At the hybrid DFT (HSE06) level, MnAl3Sb3Se [R3m] (anion: Sb) shows a hydrolysis energy (forming SbH₃) of -1.46 eV per H₂O.